DFT results

zincblende CdO by PBE -> unit cell volume (Z = 4) 136.4 Å³
tetragonal BaBiS₂F in P4/nmm by HSE06 -> unit cell volume 248.2 Å³, number of atoms in the cell 10, volume per atom 24.82 Å³
monoclinic VTa₂Se₄ in C2/m by PBEsol -> unit cell volume (14 atoms) 262.9 Å³
tetragonal VNiPd₆ in P4/mmm by SevenNet-l3i5 (machine-learned potential) -> unit cell volume 117.0 Å³, number of formula units Z 1
BeS in P42/mnm by PBEsol -> unit cell volume 118.7 Å³, number of atoms in the cell 8
tetragonal KC₂S₂ in I4/mmm by optB88-vdW -> unit cell volume (Z = 4) 469.9 Å³
tetragonal WZrO₄ in P4/mmm by LDA -> unit cell volume 60.57 Å³, number of formula units Z 1
CsYbBr3 in Pm-3m by WC -> unit cell volume 181.8 Å³, number of atoms in the cell 5, volume per atom 36.36 Å³
hexagonal Be₃InPBi₂ in P6̄m2 by MACE-MPA-0 (machine-learned potential) (remark: doubtful: it relaxed to a cell whose proportions differ from the given one's by over 8%) -> unit cell volume 150.6 Å³, number of atoms in the cell 7, volume per atom 21.51 Å³
anhydrite (CaSO₄) in Cmcm by r2SCAN -> unit cell volume 304.5 Å³, number of formula units Z 4
monoclinic Na₂CrF₄ in P2₁/c by HSE06 -> unit cell volume (14 atoms) 182.6 Å³, volume per atom 13.04 Å³
MoHg2P2S2 in P3m1 by r2SCAN+rVV10 -> unit cell volume 146.5 Å³, number of atoms in the cell 7, volume per atom 20.93 Å³
Fe4GeSi3 in R3 by PBE -> unit cell volume (hexagonal axes) 274.7 Å³, number of atoms in the cell 24, volume per atom 11.45 Å³
orthorhombic Ti₃TaC₃ in Cmcm by GFN1-xTB (tight binding) -> unit cell volume 292.5 Å³, number of formula units Z 4
Ag2AlInCl8 in P-1 by PBE+D3(BJ) -> unit cell volume 285.9 Å³, number of formula units Z 1
tetragonal Ba₂Zn₄AlSn₃ in P4̄m2 by r2SCAN -> unit cell volume 246.2 Å³, number of formula units Z 1, volume per atom 24.62 Å³
Sc2PBr in P4/mmm by PBEsol -> unit cell volume (4 atoms) 71.97 Å³
orthorhombic NbPt₂ in Immm by r2SCAN -> unit cell volume 94.93 Å³, number of formula units Z 2
NpAs2 in P4/nmm by r2SCAN+rVV10 -> unit cell volume 130.0 Å³, number of formula units Z 2
tetragonal TiAu₄ in I4/m by PBE -> unit cell volume (10 atoms) 173.5 Å³
tetragonal Li₂Ta₂OSeF₈ in P4/n by r2SCANh -> unit cell volume (28 atoms) 443.8 Å³
orthorhombic FrAuTl₂ in Cmcm by r2SCAN -> unit cell volume 569.0 Å³, number of atoms in the cell 16, volume per atom 35.56 Å³
CsY2Ga2Te2 in P-3m1 by r2SCAN+rVV10 -> unit cell volume 212.5 Å³, number of formula units Z 1
monoclinic Ni₂RhIr₂ in C2/m by r2SCAN -> unit cell volume (10 atoms) 127.2 Å³, volume per atom 12.72 Å³
LiPbTiH6 in F-43m by PBE -> unit cell volume (36 atoms) 418.0 Å³
monoclinic Pt₃Ge in C2/m by r2SCAN -> unit cell volume (16 atoms) 245.9 Å³
La6Sn3O2 in I4/mmm by PBEsol -> unit cell volume 617.3 Å³, number of atoms in the cell 22
trigonal CdHgZn₂Se₄ in P3m1 by r2SCAN -> unit cell volume 206.9 Å³, number of formula units Z 1
rhombohedral Y₃AuZn₈ in R3m by r2SCAN -> unit cell volume (hexagonal axes) 643.3 Å³, number of formula units Z 3, volume per atom 17.87 Å³
monoclinic AgCd₂AlSe₄ in Cm by HSE06 -> unit cell volume (16 atoms) 431.7 Å³
Nb2IrAl3 in P63/mmc by PBEsol -> unit cell volume 183.2 Å³, number of formula units Z 2, volume per atom 15.26 Å³
hexagonal close-packed Mg by PET-OMAD-S (machine-learned potential) -> unit cell volume (2 atoms) 44.83 Å³, volume per atom 22.41 Å³